Calculated properties

At the r²SCAN level, AlGa₂InO₆ (C2/c) (600 K) shows a κph ∥ a of 4.8 W/(m K), a b-direction phonon thermal conductivity kph of 5.7 W/(m K) and a κ_lat (c axis) of 7.6 W/(m K).
According to r2SCAN+rVV10, Bi₃Se₄Br (C2/m) (600 K) has a κph ∥ a of 0.33 W/(m K), a b-direction phonon thermal conductivity kph of 0.74 W/(m K) and a κ_lat (c axis) of 0.39 W/(m K).
At the r²SCAN level, YZnAsO (R-3m) (at 300 K) shows a κph ∥ a of 6.2 W/(m K), a b-direction phonon thermal conductivity kph of 6.2 W/(m K) and a κ_lat (c axis) of 3.9 W/(m K).
According to r²SCAN, ScYS₃ (Pnma) (600 K) has a lattice thermal conductivity of 1.3 W/(m K), a lattice thermal conductivity without isotope scattering of 1.3 W/(m K), a lattice thermal conductivity at a grain size of 100 nm of 1.2 W/(m K), a lattice thermal diffusivity of 0.67 mm²/s, a CV/V of 1.97 MJ/(m³ K) and a heat-capacity-weighted relative anharmonic linewidth (% of phonon frequency) of 5.4.
According to r²SCAN, pseudowollastonite-type barium metagermanate (300 K) has a lattice thermal conductivity of 2.4 W/(m K), a lattice thermal conductivity without isotope scattering of 2.4 W/(m K), a lattice thermal conductivity at a grain size of 100 nm of 1.7 W/(m K), a lattice thermal diffusivity of 1.3 mm²/s, a CV/V of 1.78 MJ/(m³ K) and a heat-capacity-weighted relative anharmonic linewidth (% of phonon frequency) of 3.1.
According to r2SCAN+U+rVV10, MnRb₂Cl₆ (Fm3̄m) (300 K) has a lattice thermal conductivity of 1.1 W/(m K), a lattice thermal conductivity without isotope scattering of 1.1 W/(m K), a lattice thermal conductivity at a grain size of 100 nm of 0.91 W/(m K), a lattice thermal diffusivity of 0.70 mm²/s, a CV/V of 1.51 MJ/(m³ K) and a heat-capacity-weighted relative anharmonic linewidth (% of phonon frequency) of 4.1.
At the r²SCAN level, PtBaTeO₆ (P312) (300 K) shows a κph ∥ a of 10 W/(m K), a b-direction phonon thermal conductivity kph of 10 W/(m K) and a κ_lat (c axis) of 4.2 W/(m K).
At the r²SCAN level, PtCaSr₃O₆ (R3̄c) (600 K) shows a lattice thermal conductivity of 2.9 W/(m K), a lattice thermal conductivity without isotope scattering of 2.9 W/(m K), a lattice thermal conductivity at a grain size of 100 nm of 2.4 W/(m K), a lattice thermal diffusivity of 1.0 mm²/s, a CV/V of 2.75 MJ/(m³ K) and a heat-capacity-weighted relative anharmonic linewidth (% of phonon frequency) of 3.5.
According to r²SCAN, Y₂BaGeN₄ (Cmcm) (600 K) has a lattice thermal conductivity of 3.7 W/(m K), a lattice thermal conductivity without isotope scattering of 3.7 W/(m K), a lattice thermal conductivity at a grain size of 100 nm of 2.8 W/(m K), a lattice thermal diffusivity of 1.5 mm²/s, a CV/V of 2.52 MJ/(m³ K) and a heat-capacity-weighted relative anharmonic linewidth (% of phonon frequency) of 3.9.
According to r²SCAN, Cr₃NiS₆ (R3̄) (600 K) (remark: metallic, and in good metals electrons carry most of the heat; the lattice part leaves out scattering by electrons, so may be too high) has a lattice thermal conductivity of 2.5 W/(m K), a lattice thermal conductivity without isotope scattering of 2.5 W/(m K), a lattice thermal conductivity at a grain size of 100 nm of 2.0 W/(m K), a lattice thermal diffusivity of 1.0 mm²/s, a CV/V of 2.39 MJ/(m³ K) and a heat-capacity-weighted relative anharmonic linewidth (% of phonon frequency) of 3.8.
At the r2SCAN+rVV10 level, bismuth selenide chloride (Pnma) (300 K) shows a lattice thermal conductivity of 1.3 W/(m K), a lattice thermal conductivity without isotope scattering of 1.3 W/(m K), a lattice thermal conductivity at a grain size of 100 nm of 1.1 W/(m K), a lattice thermal diffusivity of 0.84 mm²/s, a CV/V of 1.51 MJ/(m³ K) and a heat-capacity-weighted relative anharmonic linewidth (% of phonon frequency) of 4.2.
At the r²SCAN level, B₂SeS₂ (I4₁md) (600 K) shows a κph ∥ a of 7.5 W/(m K), a b-direction phonon thermal conductivity kph of 7.5 W/(m K) and a κ_lat (c axis) of 7.5 W/(m K).